First-principles data

Compound  Space group  Method  Result
Cd4Te3S  Pmm2  r2SCAN  bandgap temperature coefficient dE_g/dT at 300 K -0.32 meV/K; zero-point motion correction to the bandgap -50 meV; band gap renormalization at 300 K -123 meV; ΔEg (0 K → 300 K) -73 meV; average electronic dielectric constant 7.10
tetragonal SrTiO3  I4/mcm  r2SCAN  constant-volume temperature coefficient of the bandgap at 300 K 0.23 meV/K; electron-phonon zero-point renormalization of the band gap (fixed lattice) -370 meV; constant-volume vibrational band-gap renormalisation at 300 K -291 meV